CsZn3F9 [P6/mmm, no. 191] was studied in r²SCAN, where its nearest neighbours (Zn–F) equals 1.93 Å and its nearest neighbours (Cs–F) equals 3.25 Å.
Y2Pd9Pt [P4/mmm, no. 123] was studied in r²SCAN, where its nearest neighbours (Pd–Pd) equals 2.78 Å, its nearest neighbours (Pd–Pt) equals 2.78 Å and its nearest neighbours (Y–Pd) equals 2.85 Å.
Within r²SCAN, Na5CeO5 [C2/m, no. 12] is found to have a nearest neighbours (Ce–O) of 2.18 Å and a nearest neighbours (Na–O) of 2.26 Å.
Within r²SCAN, Yb2ScSbO6 [P2_1/c, no. 14] is found to have a nearest neighbours (Sb–O) of 2.02 Å, a nearest neighbours (Sc–O) of 2.12 Å and a nearest neighbours (Yb–O) of 2.31 Å.
Within r²SCAN, CaAgSi2 [Cmcm, no. 63] is found to have a nearest neighbours (Si–Si) of 2.31 Å, a nearest neighbours (Ag–Si) of 2.57 Å and a nearest neighbours (Ca–Si) of 3.14 Å.
Within r²SCAN, Ca2InGa2 [C2/m] is found to have a nearest neighbours (Ga–Ga) of 2.57 Å, a nearest neighbours (In–Ga) of 2.75 Å and a nearest neighbours (Ca–Ga) of 3.12 Å.
Within r²SCAN, ScRuIrAl [F-43m, no. 216] is found to have a nearest neighbours (Ru–Al) of 2.68 Å, a nearest neighbours (Sc–Ir) of 2.68 Å and a nearest neighbours (Sc–Ru) of 2.68 Å.
Within r2SCAN+rVV10, CaAu2GeSe4 [I222, no. 23] is found to have a nearest neighbours (Ge–Se) of 2.39 Å, a nearest neighbours (Au–Se) of 2.44 Å and a nearest neighbours (Ca–Se) of 2.92 Å.
Dy2Co3Ge5 [C2/c, no. 15] was studied in r²SCAN, where its nearest neighbours (Co–Ge) equals 2.28 Å and its nearest neighbours (Dy–Ge) equals 2.86 Å.
Ca2Rh2Cu [Immm, no. 71] was studied in r²SCAN, where its nearest neighbours (Rh–Cu) equals 2.54 Å and its nearest neighbours (Ca–Rh) equals 2.98 Å.
Li3DyY2S6 [C2/m, no. 12] was studied in r²SCAN, where its nearest neighbours (Dy–S) equals 2.73 Å, its nearest neighbours (Li–S) equals 2.73 Å and its nearest neighbours (Y–S) equals 2.73 Å.
Within r²SCAN, BaLaGaO4 [P2_1/m, no. 11] is found to have a nearest neighbours (Ga–O) of 1.84 Å, a nearest neighbours (La–O) of 2.41 Å and a nearest neighbours (Ba–O) of 2.58 Å.
SrBOF3 [P2_1/c, no. 14] was studied in r²SCAN, where its nearest neighbours (B–O) equals 1.42 Å, its nearest neighbours (B–F) equals 1.44 Å and its nearest neighbours (Sr–F) equals 2.52 Å.
Cs3CuCd2Cl9 [P-3m1, no. 164] was studied in r2SCAN+rVV10, where its nearest neighbours (Cu–Cl) equals 2.44 Å, its nearest neighbours (Cd–Cl) equals 2.61 Å and its nearest neighbours (Cs–Cl) equals 3.60 Å.
Sr3Ag9Zn2 [Immm, no. 71] was studied in r²SCAN, where its nearest neighbours (Ag–Zn) equals 2.68 Å, its nearest neighbours (Ag–Ag) equals 2.74 Å and its nearest neighbours (Sr–Ag) equals 3.23 Å.
Within r²SCAN, Sr2Pd3Sb2 [C2/m] is found to have a nearest neighbours (Pd–Sb) of 2.68 Å, a nearest neighbours (Pd–Pd) of 2.83 Å and a nearest neighbours (Sr–Pd) of 3.25 Å.
Within r2SCAN+rVV10, C16H12N6S4Zn [P-1] is found to have a nearest neighbours (N–H) of 1.01 Å, a nearest neighbours (C–H) of 1.08 Å, a nearest neighbours (C–N) of 1.18 Å, a nearest neighbours (C–C) of 1.39 Å, a nearest neighbours (C–S) of 1.60 Å and a nearest neighbours (Zn–N) of 1.93 Å.
FrPmSe2 [R-3m] was studied in r2SCAN+rVV10, where its nearest neighbours (Pm–Se) equals 2.96 Å and its nearest neighbours (Fr–Se) equals 3.65 Å.
ZrIrAl5 [P4/mmm, no. 123] was studied in r²SCAN, where its nearest neighbours (Ir–Al) equals 2.50 Å, its nearest neighbours (Al–Al) equals 2.72 Å and its nearest neighbours (Zr–Al) equals 2.91 Å.
TiNbMoAl [P4mm, no. 99] was studied in r²SCAN, where its nearest neighbours (Ti–Mo) equals 2.72 Å, its nearest neighbours (Nb–Mo) equals 2.75 Å and its nearest neighbours (Ti–Al) equals 2.80 Å.
LaNi8Si3 [C2/c, no. 15] was studied in r²SCAN, where its nearest neighbours (Ni–Si) equals 2.33 Å, its nearest neighbours (Ni–Ni) equals 2.36 Å and its nearest neighbours (La–Ni) equals 2.97 Å.
Within r²SCAN, LiPtF5 [C2/c, no. 15] is found to have a nearest neighbours (Li–F) of 1.85 Å and a nearest neighbours (Pt–F) of 1.93 Å.
Within r²SCAN, ScTiC2 [P63/mmc] is found to have a nearest neighbours (C–C) of 1.67 Å, a nearest neighbours (Ti–C) of 2.12 Å and a nearest neighbours (Sc–C) of 2.44 Å.
Pd2Cu8Zn [P-1, no. 2] was studied in r²SCAN, where its nearest neighbours (Cu–Cu) equals 2.50 Å, its nearest neighbours (Cu–Zn) equals 2.56 Å and its nearest neighbours (Pd–Cu) equals 2.56 Å.
YFeC [P4_2/mmc, no. 131] was studied in r²SCAN, where its nearest neighbours (Fe–C) equals 1.86 Å and its nearest neighbours (Y–C) equals 2.54 Å.
Within r²SCAN, La6IrZn5 [Cmmm] is found to have a nearest neighbours (La–Ir) of 3.07 Å and a nearest neighbours (La–Zn) of 3.14 Å.
Within r2SCAN+rVV10, Tl3Ce3GeS8 [R-3m, no. 166] is found to have a nearest neighbours (Ge–S) of 2.72 Å, a nearest neighbours (Ce–S) of 2.75 Å and a nearest neighbours (Tl–S) of 3.18 Å.
Within r²SCAN, BaPd2Al5 [Immm, no. 71] is found to have a nearest neighbours (Pd–Al) of 2.38 Å and a nearest neighbours (Ba–Pd) of 3.47 Å.
Within r²SCAN, RhPtIn2 [P4/mmm] is found to have a nearest neighbours (Pt–In) of 2.83 Å and a nearest neighbours (Rh–In) of 2.83 Å.
Within r²SCAN, Zr4Ru5Ga [P4/mmm, no. 123] is found to have a nearest neighbours (Ru–Ga) of 2.69 Å and a nearest neighbours (Zr–Ru) of 2.76 Å.
V4C2As [Pnma, no. 62] was studied in r²SCAN, where its nearest neighbours (V–C) equals 2.01 Å and its nearest neighbours (V–As) equals 2.50 Å.
Hg2CrF2 [P4/mbm] was studied in r2SCAN+rVV10, where its nearest neighbours (Cr–F) equals 1.96 Å and its nearest neighbours (Hg–Hg) equals 2.85 Å.